Computed values

| Formula | Space group | Theory | Result |
|---|---|---|---|
| Al6CoNi2 | P-31m | MEAM (force field) | unit cell volume 127.7 Å³; number of formula units Z 1; volume per atom 14.19 Å³ |
| BiB4N4 | P-3, trigonal | vdW-DF3-opt2 | cell volume 656.6 Å³; number of atoms in the cell 54 |
| Pt2Se3Te | P3m1 | rev-vdW-DF2 | conventional cell volume 132.3 Å³; number of atoms in the cell 6; volume per atom 22.04 Å³ |
| rhombohedral β-CuCNS | - | MACE-MPA-0 (machine-learned potential) | volume of the unit cell (hexagonal axes, 12 atoms) 215.4 Å³; volume per atom 17.95 Å³ |
| Na2Ga2SeTe3 | C2, monoclinic | DFT (LDA) | volume of the conventional unit cell 476.1 Å³; number of atoms in the cell 16 |
| VCl3 | R-3 | PET-OMat (a learned potential that was trained on PBE), at its own relaxed structure and not DFT's | unit-cell volume (hexagonal axes, 24 atoms) 640.8 Å³ |
| CaLaS2F | P4/nmm | PET-MAD-S 1.6 (machine-learned potential) | conventional cell volume (10 atoms) 228.3 Å³ |
| Ba3SSe2 | P-3m1 | rSCAN | volume of the conventional unit cell (Z = 1) 214.0 Å³; volume per atom 35.67 Å³ |
| Sc2GaC2 | I4/mmm, tetragonal | DFT-PBEsol | unit-cell volume 134.0 Å³; number of formula units Z 2 |
| Pd4Ni | I4/mmm | DFT (r2SCAN) | conventional cell volume 142.0 Å³; number of formula units Z 2 |
| CsCaCdI5 | C2/c | r2SCAN+rVV10 | unit cell volume (Z = 4) 1460 Å³ |
| Cu2ZrRuO6 | P2/m | DFT (r2SCAN) | unit cell volume 119.7 Å³; number of atoms in the cell 10; volume per atom 11.97 Å³ |
| Ni3Al | Fm-3m, cubic | DFT (r2SCAN) | unit cell volume 176.0 Å³; number of formula units Z 4; volume per atom 11.00 Å³ |
| InSn3 | I4/mmm, tetragonal | DFT-PBEsol | unit cell volume 210.7 Å³; number of formula units Z 2; volume per atom 26.34 Å³ |
| SrCuO6I | P-31c, trigonal | DFT-PBEsol | unit cell volume 245.4 Å³; number of atoms in the cell 18 |
| KPb4S5 | C2/m | r2SCAN+rVV10 | unit cell volume (Z = 2) 522.4 Å³; volume per atom 26.12 Å³ |
| Na3ScCl6 | P21/c | DFT-PBE | conventional cell volume 492.4 Å³; number of formula units Z 2 |
| Na5Li3HfO6 | R3, rhombohedral | SevenNet-0 (machine-learned potential) | conventional cell volume (hexagonal axes) 550.2 Å³; number of atoms in the cell 45 |
| Y2P | P4/nmm, tetragonal | DFT (LDA) | unit-cell volume (6 atoms) 131.1 Å³; volume per atom 21.85 Å³ |
| TaTiN2 | Pmn21 | rMS-RPBEl | cell volume V (Z = 2) 101.8 Å³ |
| B1 AgF | - | SCAN | unit-cell volume (8 atoms) 117.6 Å³; volume per atom 14.70 Å³ |
| Sr2ThC6 | P-1, triclinic | r2SCAN+rVV10 | unit cell volume 324.0 Å³; number of formula units Z 2; volume per atom 18.00 Å³ |
| TaGe | F-43m, cubic | DFT (r2SCAN) | unit cell volume 196.7 Å³; number of formula units Z 4; volume per atom 24.59 Å³ |
| ZrP2 | Pnma, orthorhombic | DFT (r2SCAN) | unit cell volume (12 atoms) 202.1 Å³ |
| Ba2Sr2Mg | I4/mmm, tetragonal | DFT (r2SCAN) | cell volume V 535.4 Å³; number of atoms in the cell 10 |
| BaIr4Be4 | P42/n, tetragonal | DFT (r2SCAN) | conventional cell volume 267.7 Å³; number of atoms in the cell 18 |
| Na7LiSe4 | P-43m | DFT-PBEsol | volume of the conventional unit cell 299.1 Å³; number of formula units Z 1; volume per atom 24.92 Å³ |
| MnCoNiGe | F-43m, cubic | rVV10 | unit cell volume (Z = 4) 197.1 Å³ |
| Sc2GeS3 | P-3m1, trigonal | DFT (r2SCAN) | unit cell volume 111.5 Å³; number of formula units Z 1; volume per atom 18.58 Å³ |
| cubic K2SiF6 | - | PET-MAD-S 1.6 (machine-learned potential) | cell volume (Z = 4) 520.6 Å³; volume per atom 14.46 Å³ |
| Mg5CdSb4 | P3m1, trigonal | hybrid DFT (HSE06) | cell volume V 262.0 Å³; number of formula units Z 1 |
| Sn2STe3 | P-3m1 | r2SCAN+rVV10 | cell volume V 355.0 Å³; number of formula units Z 2; volume per atom 29.58 Å³ |